First-principles data

* In$_2$Pt$_3$NiY$_2$ [P3m1, no. 156]: DFT-r2SCAN distance to the convex hull 47 meV atom⁻¹, cohesive energy of the solid 5.25 eV/atom, DOS at the Fermi level 0.60 per eV per atom, bare electronic specific heat coefficient γ 11.28 mJ/(mol K²), density 11.13 g/cc, SOC-corrected formation energy -0.889 eV/atom
* Sc5Ir4Al [P4/mmm]: DFT-r2SCAN distance to the convex hull 37 meV atom⁻¹, cohesive energy of the solid 6.22 eV/atom, DOS at the Fermi level 0.33 per eV per atom, bare electronic specific heat coefficient γ 7.7 mJ/(mol K²), density 9.93 g/cc, SOC-corrected formation energy -0.981 eV/atom
* Al$_4$ZnCu$_7$ [P$\bar{1}$, no. 2]: DFT-r2SCAN distance to the convex hull 48 meV atom⁻¹, cohesive energy of the solid 3.76 eV/atom, DOS at the Fermi level 0.18 per eV per atom, bare electronic specific heat coefficient γ 5.2 mJ/(mol K²), density 6.78 g/cc
* Ga$_8$Sr$_3$ [Immm, no. 71]: DFT-r2SCAN distance to the convex hull 3 meV atom⁻¹, cohesive energy of the solid 3.10 eV/atom, DOS at the Fermi level 0.30 per eV per atom, bare electronic specific heat coefficient γ 7.8 mJ/(mol K²), density 5.31 g/cc
* AgNiBa$_6$ [P$\bar{3}$1c, no. 163]: DFT-r2SCAN distance to the convex hull 32 meV atom⁻¹, cohesive energy of the solid 2.51 eV/atom, DOS at the Fermi level 0.70 per eV per atom, bare electronic specific heat coefficient γ 13.20 mJ/(mol K²), density 3.94 g/cc
* GaRh$_4$Cr$_3$ [I4/mmm, no. 139]: DFT-r2SCAN distance to the convex hull 29 meV atom⁻¹, cohesive energy of the solid 4.67 eV/atom, DOS at the Fermi level 0.99 per eV per atom, bare electronic specific heat coefficient γ 18.56 mJ/(mol K²), density 9.72 g/cc
* TiV4Mn [C2/m]: DFT-r2SCAN distance to the convex hull 55 meV atom⁻¹, cohesive energy of the solid 4.46 eV/atom, DOS at the Fermi level 1.02 per eV per atom, bare electronic specific heat coefficient γ 14.40 mJ/(mol K²), density 6.11 g/cc
* NpEuBa$_2$O$_6$ [P2$_1$/c, no. 14]: DFT-r2SCAN distance to the convex hull 0.0 meV atom⁻¹, cohesive energy of the solid 6.06 eV/atom, DOS at the Fermi level 0.40 per eV per atom, bare electronic specific heat coefficient γ 9.4 mJ/(mol K²), density 7.49 g/cc, SOC-corrected formation energy -3.313 eV/atom